Computed values

When ordered Ta₂.₅Nb₀.₅Mo₂ (P4/mmm, tetragonal) is calculated with r2SCAN, the imaginary part of the interband dielectric function at 3 eV is 19 and the imaginary part of the interband dielectric function at 5 eV is 18.

We ran r2SCAN+rVV10 on C₁₈H₁₄N₄O₂ (P1̄, triclinic) and found that its enthalpy of formation is -0.1 eV/atom.

When Al₂Au₂AgCa (P3̄m1, trigonal) is calculated with r2SCAN, the calculated band-gap energy (incl. SOC) is 0.00 eV.

When PtRh₃Nb₂ (Cmmm, orthorhombic) is calculated with r2SCAN, the main component V_zz of the EFG tensor at Nb is -1.84 ×10²¹ V/m², the electric field gradient asymmetry η at the niobium nucleus is 0.26, the unsigned quadrupole coupling constant (QCC) of Nb is 14.2 MHz and the max. NQR freq. (Nb) is 2.36 MHz.

When ordered Hg₀.₂₅Zn₀.₇₅S₀.₅Se₀.₅ (Pm, monoclinic) (uniaxial strain ε = +2% along [100]) is calculated with PBEsol, the wavenumber of the lowest-lying optical phonon at the Brillouin zone centre (negative if imaginary) is 32.70 cm-1.

We ran r2SCAN+rVV10 on C₁₃H₁₉NO₃ (P1̄, triclinic) and found that its energy above the hull (EAH) is 111 meV atom⁻¹, its cohesive energy (E_coh) is 4.67 eV/atom and its density is 1.40 g cm⁻³.

We ran r2SCAN+U+rVV10 on CrCaRb₂Cl₆ (I4/mmm, tetragonal) and found that its electron effective mass m* is 2.20 m_e.

When C₄H₈Cl₂CoO₂ (C2/c, monoclinic) is calculated with r2SCAN+rVV10, the Co root mean square displacement (1D RMSD) at 298 K is 0.118 angstrom, the H root mean square displacement (1D RMSD) at 298 K is 0.197 angstrom, the C root mean square displacement (1D RMSD) at 298 K is 0.136 angstrom, the O root mean square displacement (1D RMSD) at 298 K is 0.135 angstrom and the Cl root mean square displacement (1D RMSD) at 298 K is 0.134 angstrom.

We ran r2SCAN on Rh₃MgB₂ (P6/mmm, hexagonal) and found that its imaginary part of the interband dielectric function at 3 eV is 9.0 and its imaginary part of the interband dielectric function at 5 eV is 7.5.

When a neutral palladium vacancy defect (VPd) in Al₅Pd (I4/mcm, tetragonal) (periodic cell with 48 atoms) is calculated with HSE06, the D(E) averaged from about 0.4 eV below to about 0.4 eV above E_F is 0.249 states/eV per atom.

When InAu₅Sr (I4̄m2, tetragonal) is calculated with r2SCAN, the imaginary part of the interband dielectric function at 0.5 eV is 60, the imaginary part of the interband dielectric function at 0.75 eV is 56, the imaginary part of the interband dielectric function at 1 eV is 45, the imaginary part of the interband dielectric function at 1.25 eV is 30, the imaginary part of the interband dielectric function at 1.5 eV is 26 and the imaginary part of the interband dielectric function at 2 eV is 22.

When orthorhombic K₃SbS₄ is calculated with r2SCAN, the fixed-lattice el-ph contribution to dE_g/dT at room temperature is -1.43 meV/K, the band gap ZPR at fixed lattice parameters is -306 meV and the vibrational correction to the static bandgap at room temperature without lattice expansion is -589 meV.

We ran r2SCAN+rVV10 on CdCs₂Br₂Cl₂ (I4/mmm, tetragonal) and found that its upper limit of the phonon spectrum is 258 cm-1, its maximum ω_LO(Γ) is 250 cm-1, its average phonon wavenumber is 96 cm-1, its Debye temperature from the mean phonon frequency is 183 K, its largest frequency gap in the phonon band structure is 10 cm-1 and its zero-point energy (ZPE) is 17.8 meV atom⁻¹.

When AgMgSr (Pnma, orthorhombic) is calculated with r2SCAN, the elastic stiffness constant C44 is 21.0 GPa, the elastic stiffness constant C55 is 14.0 GPa and the elastic stiffness constant C66 is 20.4 GPa.

We ran r2SCAN+rVV10 on GdAg2 (I4/mmm) and found that its Gd spin moment is 7.14 μ_B.

When BiAu₂Se (R3̄m, rhombohedral) is calculated with vdW-DF3-opt2, the D(E) averaged from about 0.2 eV below to about 0.2 eV above E_F is 0.451 states/eV per atom and the Fermi velocity averaged over the Fermi surface is 7.698 10⁵ m/s.

When Al₄RuLaSi₂ (P4/mmm, tetragonal) is calculated with r2SCAN, the ρλ product along the least favorable axis is 31.1 ×10⁻¹⁶ Ω m².

We ran HSE06+BSE on AlYCl₆ (C2, monoclinic) (biaxially strained by -2% in the (001) plane) and found that its E_b^exc of the direct-exciton ground state is 1.349 eV, its E_opt (first bright exciton) is 4.841 eV and its real part of the complex refractive index at 589 nm with excitonic effects is 1.903.

We ran r2SCAN on K3MnCl5 (I4/mcm) (remark: doubtful) and found that its harmonic average of the effective mass of holes over crystal directions is 2.979 m_e.

When ordered Cd₀.₄Zn₀.₆S₀.₄Te₀.₆ (R3m, rhombohedral) (biaxially strained by +2% in the (0001) plane) is calculated with r2SCAN, the average volume per atom is 28 Å³ per atom.

We ran r2SCAN+U on Ti₅Ba₂O₉ (Pmm2, orthorhombic) and found that its density is 5.49 g cm⁻³ and its ΔE vs. competing phases is 40 meV atom⁻¹.

We ran a learned potential on non-crystalline AlSiTaON (16.2 at.% Al, 14.7 at.% Si, 5.9 at.% Ta, 53.1 at.% O and 10.1 at.% N) and found that its density is 3.674 g cm⁻³, its atomic density is 76.179 atoms/nm³ and its average cation coordination is 4.327.

We ran r2SCAN on orthorhombic Ag₂SO₄ and found that its average Bader volume of Ag is 18.6 Å^3, its average Bader volume of S is 3.6 Å^3 and its average Bader volume of O is 13.8 Å^3.

When Mn₂Cr₃N (P4₁, tetragonal) is calculated with r2SCAN, the ρλ product along the least favorable axis is 98.8 ×10⁻¹⁶ Ω m².